HSE06+D3(BJ) run on HfTi2S4Se2 (No. 164), on the lattice of HfZr2S4Se2 finished: onset of strong absorption (10 per μm) = 1.215 eV, reflectance at 589 nm = 35.02 %, refractive index at 589 nm = 3.565, extinction coefficient at 589 nm = 1.051, refractive index at 193 nm = 1.836, extinction coefficient at 193 nm = 1.375
HSE06 hybrid DFT run on CsRb2Na15As6 (No. 157) finished: onset of strong absorption (10 per μm) = 1.855 eV, reflectance at 589 nm = 27.89 %, refractive index at 589 nm = 3.067, extinction coefficient at 589 nm = 0.689, refractive index at 193 nm = 0.796, extinction coefficient at 193 nm = 1.466
HSE06 hybrid DFT run on K2PbSnGeTe4 (No. 8) finished: onset of strong absorption (10 per μm) = 1.621 eV, reflectance at 589 nm = 38.49 %, refractive index at 589 nm = 3.862, extinction coefficient at 589 nm = 1.215, refractive index at 193 nm = 1.086, extinction coefficient at 193 nm = 1.765
PBE0 run on Rb2Ag2HfSe4 (No. 21) finished: onset of strong absorption (10 per μm) = 4.282 eV, reflectance at 589 nm = 14.33 %, refractive index at 589 nm = 2.218, extinction coefficient at 589 nm = 0.000, refractive index at 193 nm = 2.042, extinction coefficient at 193 nm = 1.149
HSE06 hybrid DFT run on ZnTe (P42/mnm) finished: onset of strong absorption (10 per μm) = 3.380 eV, reflectance at 589 nm = 22.62 %, refractive index at 589 nm = 2.814, extinction coefficient at 589 nm = 0.002, refractive index at 193 nm = 2.176, extinction coefficient at 193 nm = 2.262 [lab value: ZnTe (zincblende, F-43m): refractive index = 3.06 (single crystal, at 589 nm, 298 K)]
TM run on Cd5S4Se (I4/m) finished: onset of strong absorption (10 per μm) = 2.634 eV, reflectance at 589 nm = 30.73 %, refractive index at 589 nm = 3.478, extinction coefficient at 589 nm = 0.174, refractive index at 193 nm = 1.556, extinction coefficient at 193 nm = 1.867
RS-DDH run on Ba2Sc2O5 (C2/m) finished: onset of strong absorption (10 per μm) = 6.498 eV, reflectance at 589 nm = 9.554 %, refractive index at 589 nm = 1.895, extinction coefficient at 589 nm = 0.000, refractive index at 193 nm = 2.485, extinction coefficient at 193 nm = 0.116
rev-vdW-DF2 run on Bi4Ge3O12 (No. 139), +4.5% uniaxial strain along [110], other dimensions held finished: onset of strong absorption (10 per μm) = 3.346 eV, reflectance at 589 nm = 23.09 %, refractive index at 589 nm = 2.848, extinction coefficient at 589 nm = 0.079, refractive index at 193 nm = 2.296, extinction coefficient at 193 nm = 2.147 [lab value: unstrained Bi4Ge3O12 (I-43d): refractive index = 2.2]
SCAN run on Ge3Si3C2 (No. 25), -3.6% uniaxial strain along [001] finished: onset of strong absorption (10 per μm) = 2.156 eV, reflectance at 589 nm = 35.08 %, refractive index at 589 nm = 3.853, extinction coefficient at 589 nm = 0.434, refractive index at 193 nm = 1.490, extinction coefficient at 193 nm = 3.113
LAK run on Fr2TeCl6 (Fm-3m), +2.4% biaxial strain in the (110) plane finished: onset of strong absorption (10 per μm) = 3.213 eV, reflectance at 589 nm = 12.83 %, refractive index at 589 nm = 2.116, extinction coefficient at 589 nm = 0.000, refractive index at 193 nm = 0.280, extinction coefficient at 193 nm = 0.633
DFT (PBEsol) run on CdZnSSe (No. 186) finished: onset of strong absorption (10 per μm) = 2.735 eV, reflectance at 589 nm = 23.32 %, refractive index at 589 nm = 2.837, extinction coefficient at 589 nm = 0.276, refractive index at 193 nm = 2.114, extinction coefficient at 193 nm = 1.786
mBEEF run on Sb2S3 (No. 70) finished: onset of strong absorption (10 per μm) = 1.137 eV, reflectance at 589 nm = 39.90 %, refractive index at 589 nm = 4.082, extinction coefficient at 589 nm = 1.160, refractive index at 193 nm = 0.940, extinction coefficient at 193 nm = 1.707 [lab value: Sb2S3 (amorphous): refractive index = 3.148 (at 633 nm, ellipsometry)]